{"compound": "cubic K₂SBr₆", "space_group": "Fm3̄m, cubic", "method": "PET-MAD-S 1.6 (machine-learned potential)", "energy of formation [eV/atom]": -1.03}
{"compound": "low-temperature GeS₂", "space_group": "Fdd2, orthorhombic", "system": "(111) slab, S termination above S and 2 S, from the bulk band edges", "method": "r2SCAN+rVV10", "surface electron affinity [eV]": 3.75}
{"compound": "cubic ordered Cd₀.₈₇₅Zn₀.₁₂₅Te", "space_group": "F4̄3m, cubic", "system": "hole-type charge carriers", "method": "HSE06+SOC", "Seebeck coefficient at 900 K (doping 1e+18 per cm³) [μV/K]": 618, "Seebeck coefficient at 900 K (doping 1e+19 per cm³) [μV/K]": 420, "Seebeck coefficient at 900 K (doping 1e+20 per cm³) [μV/K]": 229, "Seebeck coefficient at 900 K (doping 1e+21 per cm³) [μV/K]": 80}
{"compound": "I4/mmm NbPd3(001) on I41/amd TiO2(112)", "method": "r2SCAN+rVV10", "shortest distance across [Å]": 1.92, "interface dipole [eV]": -0.711}
{"compound": "orthorhombic C₅H₉DyN₂O₈", "space_group": "C222₁, orthorhombic", "method": "r2SCAN+rVV10", "energy of formation [eV/atom]": -1.10}
{"compound": "monoclinic Ba₁₂RhPd₅", "space_group": "C2/m, monoclinic", "system": "(001) slab, 3 Ba termination above RhPd₂ and, on the other side, 3 Ba termination above 3 Pd", "method": "r2SCAN+rVV10", "mean surface energy [J/m²]": 0.28, "cleavage energy [meV/Å²]": 34.8, "mean tensile surface stress averaged over directions [N/m]": -0.1}
{"compound": "Ba2BiNbO6", "space_group": "C2/m", "method": "r2SCAN meta-GGA", "volume [Å³/atom]": 15.8}
{"compound": "rhombohedral Zn₆P₅", "space_group": "R3̄c, rhombohedral", "method": "r2SCAN meta-GGA", "energy of formation [eV/atom]": -0.19}
{"compound": "orthorhombic Mg₂AsN₃", "space_group": "Cmce, orthorhombic", "method": "DSH", "computed smallest direct gap [eV]": 3.646}
{"compound": "Sr4SbAs3H4", "space_group": "Cm", "method": "SevenNet-0+D3(BJ) (machine-learned potential)", "remark": "doubtful: it relaxed to a cell whose proportions differ from the given one's by over 8%", "shear modulus (Hill average) [GPa]": 14.00, "Young's modulus (Hill average) [GPa]": 36.57, "highest zone-centre vibration of the computed cell [cm⁻¹]": 2348, "Poisson's ratio (Hill average)": 0.306, "longitudinal speed of sound in a polycrystal [km/s]": 3.426, "transverse speed of sound in a polycrystal [km/s]": 1.812}
{"compound": "monoclinic Ca₅GeBr₁₂", "space_group": "C2/m, monoclinic", "system": "T/K = 300", "method": "r2SCAN+rVV10", "median free path (heat carriers) [nm]": 15, "median speed (heat carriers) [km/s]": 1.7, "median lifetime (heat carriers) [ps]": 8.4}
{"compound": "rhombohedral AgAsS₂O₈", "space_group": "R3̄, rhombohedral", "method": "r2SCAN meta-GGA", "computed band gap [eV]": 3.83}
{"compound": "monoclinic Mg₄TiTaN₆", "space_group": "C2, monoclinic", "method": "r2SCAN meta-GGA", "bulk modulus [GPa]": 193}
{"compound": "cubic KBaSb", "space_group": "F4̄3m, cubic", "method": "CAM-B3LYP", "Poisson's ratio (Hill average)": 0.270, "longitudinal speed of sound in a polycrystal [km/s]": 3.215, "transverse speed of sound in a polycrystal [km/s]": 1.804, "elastic Debye temperature [K]": 165.5}
{"compound": "monoclinic Ca₂LaTaO₆", "space_group": "Pc, monoclinic", "method": "r2SCAN meta-GGA", "bulk modulus [GPa]": 140}
{"compound": "orthorhombic TmAgSe₂", "space_group": "P2₁2₁2₁, orthorhombic", "system": "F at the Se position, at (0.23, 0.58, 0.73) on Wyckoff site 4a, growth optimized to form this defect", "method": "r2SCAN with HSE06 band edges", "formation energy with Fermi level at valence band top (charge +1) [eV]": 0.79, "formation energy with Fermi level at valence band top (charge 0) [eV]": 2.65, "formation energy with Fermi level at valence band top (charge -1) [eV]": 3.92}